We ran DD-RSH-CAM on Sr on Ga's site in zinc-blende GaAs (F-43m) and found that its zero-phonon transition energy for electron capture by the q = 0 defect is 0.97 eV, its Franck–Condon relaxation energy on electron trapping by the 0 charge state is 0.41 eV, its average phonon energy for electron capture in charge state 0 is 17 meV, its Huang–Rhys factor (lower bound) for electron capture in the 0 charge state is 23.8, its classical NMP barrier (e⁻ capture, initial charge state 0) is 0.19 eV and its vertical emission energy for radiative electron capture by the 0 state is 0.56 eV.

When Hf3CN2 (Immm) is calculated with r2SCAN meta-GGA, the atomic volume is 11.9 Å³ per atom.

We ran r2SCAN meta-GGA on Y2PdSn (Amm2) and found that its Y 4d partial density of states at the Fermi level per eV per Y atom is 0.52, its Pd 4d partial density of states at the Fermi level per eV per Pd atom is 0.096, its Sn 5s partial density of states at the Fermi level per eV per Sn atom is 0.005 and its Sn 5p partial density of states at the Fermi level per eV per Sn atom is 0.41.

When AgPtB (P-6m2) (2 + 2 superlattice) is calculated with PET-OMat-S (machine-learned potential), the compression modulus is 154 GPa.

When Pt5InP (P4/mmm) is calculated with vdW-DF3-opt1, the heat of formation is -0.44 eV atom⁻¹.

We ran r2SCAN meta-GGA on Ba2TbNbO6 (I4/m) (remark: 4f levels left out) and found that its computed band-gap energy is 3.60 eV.

When Cu8Au2Ge (C2/m) is calculated with r2SCAN meta-GGA, the number of 3d electrons per copper atom in filled states is 9.8, the Cu 3d-band center vs. EF (occupied states) is -2.87 eV, the number of 5d electrons per gold atom in filled states is 9.7, the Au 5d-band center vs. EF (occupied states) is -5.02 eV, the number of 4s electrons per germanium atom in filled states is 1.6 and the Ge 4s-band center vs. EF (occupied states) is -8.83 eV.

We ran r2SCAN meta-GGA on Zr6AuIn (Pm-3) and found that its ħΩ_p is 3.2 eV, its Fermi velocity vF (rms) is 0.31 ×10⁶ m/s, its D(EF) including both spins is 0.87 per eV per atom, its λe-ph is 0.44, its electron–phonon transport coupling constant λtr is 0.43 and its phonon energy at which the cumulative transport electron-phonon coupling reaches half its total is 15 meV.

When Lu6CN2 (C2/m) is calculated with HSE06 hybrid DFT, the heat of formation is -0.94 eV atom⁻¹.

We ran r2SCAN + SOC on NiPdPtZn (I-4m2) and found that its anisotropy field is 16 T, its hardness parameter κ is 5.42, its theoretical (BH)_max is 16 kJ/m³ and its spin-only saturation magnetization μ₀M_s is 0.28 T.

When ZnMnHfS4 (Imma) is calculated with r2SCAN meta-GGA, the S 3p-band center vs. EF (occupied states) is -3.54 eV.

We ran r2SCAN meta-GGA on CrMn2AsN (I-42m) and found that its magnetic moment per atom is 0.00 μB/atom.

We ran Hartree-Fock on InNbP2O8 (C2/m) (at 9 GPa) and found that its optical absorption threshold at 10 per micron is 7.361 eV, its reflectance at 589 nm is 8.689 %, its optical constant n at 589 nm is 1.836, its extinction coefficient at 589 nm is 0.000, its optical constant n at 193 nm is 2.225 and its extinction coefficient at 193 nm is 0.000.

When trigonal BaZnO2(10-12)/half-Heusler LiAlSi(110), coincidence cell 2 is calculated with r2SCAN+rVV10 with HSE06 band edges, the hole barrier from BaZnO2 into LiAlSi is -3.10 eV and the electron barrier from LiAlSi into BaZnO2 is 0.417 eV.

When CdNi(SO4)2 (P-3m1) is calculated with r2SCAN+U, the atomic volume is 12.0 Å³ per atom.

We ran r2SCAN+rVV10 on the (001) surface plane of CuCd2InSe4 (Cm) and found that its γ_surf is 0.46 J/m^2.

We ran r2SCAN meta-GGA on ordered Cd0.75Zn0.25Te (P-43m) and found that its average static dielectric constant is 10.5, its average polar optical phonon energy ħω_po is 21 meV and its ⟨ħω_ph⟩ is 13 meV.

We ran r2SCAN meta-GGA on NaLi2TlF6 (R3) and found that its main component Vzz of the EFG tensor at Na is 0.63 ×10²¹ V/m², its EFG asymmetry parameter η at the Na site is 0.00, its Na quadrupolar coupling magnitude is 1.59 MHz, its highest ν_NQR(Na) is 0.793 MHz, its main component Vzz of the EFG tensor at Tl is 8.37 ×10²¹ V/m² and its EFG asymmetry parameter η at the Tl site is 0.00.

We ran r2SCAN meta-GGA on Ce2Ni5B4 (C2/m) and found that its single-crystal elastic constant C46 is -9.8 GPa.

We ran r2SCAN+rVV10 on Mn5Si3-type Ti5Si3(10-10)/cubic V3Sb(100) and found that its work of separation W_sep is 4.20 J/m^2, its minimum atom–atom distance between film and substrate is 2.34 Å and its contact potential is 0.30 eV.

We ran r2SCAN+rVV10 on amorphous Si64B18H13C5 at 2.414 g/cm³ (remark: a learned potential made the glass) and found that its κ_min (Cahill-Pohl, 300 K) is 1.3 W/mK, its Cahill–Pohl κ_min(T → ∞) is 1.6 W/mK, its longitudinal sound speed cL is 8.14 km/s and its transverse sound speed cT is 4.51 km/s.

We ran r2SCAN meta-GGA on the (332) surface plane of Co2B (dicobalt boride) (I4/mcm) and found that its electron work function is 4.90 eV.

We ran HSE06 hybrid DFT on Pb4CdSTe4 (R-3m) and found that its lowest Γ-point phonon frequency excluding acoustic modes (imaginary reported as negative) is 23.18 1/cm.

We ran r2SCAN+U on Ac2NiScO6 (C2/m) and found that its ⟨q_Bader⟩(Ni) is 1.47 e, its ⟨q_Bader⟩(Sc) is 2.03 e, its ⟨q_Bader⟩(Ac) is 2.27 e and its ⟨q_Bader⟩(O) is -1.34 e.